Computed values

| formula | symmetry | method | result |
|---|---|---|---|
| Ag2BaNb2O7 | I4/mmm | DFT-r2SCAN | cell volume V (24 atoms) 340.7 Å³ |
| Rb2Ge2Se5 | P21/c | vdW-DF-C09 | cell volume V 2399 Å³; number of formula units Z 8 |
| Zr4C3As | No. 194 | DFT-r2SCAN | cell volume V 235.8 Å³; number of atoms in the cell 16 |
| CaZnSi | No. 194 | DFT-HSE06 | cell volume V (6 atoms) 128.3 Å³ |
| SrNbB4 | No. 65 | PET-OMat-S (machine-learned potential) | cell volume V 135.0 Å³; number of formula units Z 2 |
| cadmium carbodiimide | No. 166 | PET-OMat-S (machine-learned potential) | cell volume V (hexagonal axes) 164.7 Å³; number of formula units Z 3 |
| D023 hafnium trialuminide | - | AM05 | cell volume V (Z = 4) 267.7 Å³; volume per atom 16.73 Å³ |
| W5Ru | No. 65 | PET-OMat-S (machine-learned potential) | cell volume V 190.6 Å³; number of atoms in the cell 12 |
| Ta2Ni4AlGe5 | No. 139 | DFT-PBEsol | cell volume V 325.9 Å³; number of formula units Z 2; volume per atom 13.58 Å³ |
| Cd6HfO8 | Fm-3m | DFT (LDA) | cell volume V 798.7 Å³; number of atoms in the cell 60 |
| Ni4GeSi | No. 123 | DFT-PBEsol | cell volume V 75.36 Å³; number of formula units Z 1 |
| Fe5Co | No. 65 | DFT-PBE | cell volume V (12 atoms) 137.4 Å³ |
| Ti2Al3Si | Pm | DFT-r2SCAN | cell volume V (6 atoms) 92.26 Å³ |
| C2H4FNS | No. 2 | SevenNet-0+D3(BJ) (machine-learned potential) | cell volume V 183.1 Å³; number of atoms in the cell 18 |
| HgS | P3m1 | DFT-r2SCAN | cell volume V 416.9 Å³; number of formula units Z 8; volume per atom 26.06 Å³ |
| Pt6B | No. 70 | DFT-r2SCAN | cell volume V (Z = 8) 808.1 Å³ |
| GaAlBP3 | No. 156 | DFT-PBE | cell volume V (Z = 2) 212.8 Å³; volume per atom 17.74 Å³ |
| MgCdSe2 | No. 8 | DFT (LDA) | cell volume V (16 atoms) 418.8 Å³ |
| VWMo2Si8 | No. 123 | DFT-r2SCAN | cell volume V (12 atoms) 158.2 Å³ |
| C5H4O2S2 | No. 2 | r²SCAN+D4 | cell volume V 319.8 Å³; number of atoms in the cell 26 |
| PdNiIn3 | No. 156 | DFT-PBE | cell volume V (5 atoms) 98.53 Å³ |
| Y11Si10 | No. 139 | DFT-r2SCAN | cell volume V 1905 Å³; number of atoms in the cell 84 |
| SrCa3Rh4Sn4 | No. 107 | DFT-r2SCAN | cell volume V 573.7 Å³; number of atoms in the cell 24 |
| TiSiTe3 | No. 2 | DFT-r2SCAN | cell volume V (10 atoms) 299.9 Å³ |